DFT results

Task: estimate the optB88-vdW+SOC result for Fe3Ni2 (space group P-3m1) (remark: another spin order may be lower).
Answer: magnetic moment 9.57 μB per formula unit

Task: estimate the r²SCAN+rVV10 result for MgLi2SiTe4 (space group I-4, tetragonal).
Answer: magnetic moment 0.00 μB per formula unit

Task: estimate the HSE result for SnMnTl4F12 (space group R-3m, rhombohedral) (remark: another spin order may be lower).
Answer: magnetic moment 3.00 μB per formula unit

Q: What does r²SCAN give for SnBaS3 (space group Imma, orthorhombic)?
A: The magnetic moment is 0.00 μB per formula unit.

Q: What does r²SCAN give for Ca4Sr5 (space group I4/mmm, tetragonal)?
A: The magnetic moment is 1.43 μB per formula unit.

Q: What does r²SCAN+U give for MoNi2Li3O6 (space group C2/m, monoclinic)?
A: The magnetic moment is 0.00 μB per formula unit.

Task: estimate the r²SCAN result for MnFeCo2 (space group P4/mmm).
Answer: magnetic moment 9.07 μB per formula unit

Q: What does r²SCAN give for Al2CuSrSi (space group I4mm, tetragonal)?
A: The magnetic moment is 0.00 μB per formula unit.

Q: What does r²SCAN give for Hf3SiO8 (space group P-43m, cubic)?
A: The magnetic moment is 0.00 μB per formula unit.

Task: estimate the r²SCAN result for Nb4Ta3Ti4 (space group C2/m, monoclinic).
Answer: magnetic moment 0.00 μB per formula unit

Task: estimate the r²SCAN result for TiAlKO4 (space group P31c, trigonal).
Answer: magnetic moment 0.00 μB per formula unit

Q: What does r²SCAN+U give for Gd2CuSe4O12 (space group P2_1/c, monoclinic)?
A: The magnetic moment is 13.00 μB per formula unit.

Q: What does r²SCAN give for Ca2PbBi2O9 (space group R-3)?
A: The magnetic moment is 0.00 μB per formula unit.

Task: estimate the r²SCAN result for Sc3SbO7 (space group R-3c, rhombohedral).
Answer: magnetic moment 0.00 μB per formula unit

Q: What does r²SCAN+rVV10 give for Ni2Lu5Sb (space group I4/mcm, tetragonal)?
A: The magnetic moment is 0.00 μB per formula unit.

Q: What does r²SCAN0 give for cubic LaH2?
A: The magnetic moment is 0.00 μB per formula unit.

Task: estimate the r²SCAN result for ZnHgKF6 (space group P-31c, trigonal).
Answer: magnetic moment 1.00 μB per formula unit

Task: estimate the r²SCANh result for BaHgO2 (space group R-3m).
Answer: magnetic moment 0.00 μB per formula unit

Task: estimate the HSE result for Ag4Ru (space group R-3m, rhombohedral) (remark: another spin order may be lower).
Answer: magnetic moment 1.45 μB per formula unit

Q: What does r²SCAN+U give for YCeLi2F8 (space group I-4, tetragonal)?
A: The magnetic moment is 1.00 μB per formula unit.

Q: What does r²SCAN+D4 give for CdI2-type HfTe2?
A: The magnetic moment is 0.00 μB per formula unit.

Q: What does r²SCAN+rVV10 give for Zn2Sb3I (space group C2/c, monoclinic)?
A: The magnetic moment is 0.00 μB per formula unit.

Q: What does r²SCAN give for Pt2Ni4V3 (space group Immm, orthorhombic)?
A: The magnetic moment is 0.00 μB per formula unit.

Q: What does r²SCAN give for CdKPO4 (space group I-4, tetragonal)?
A: The magnetic moment is 0.00 μB per formula unit.